DFT results

WC run on Rb2AuInI6 (space group Fm-3m) finished: cell volume V (40 atoms) = 1597 Å³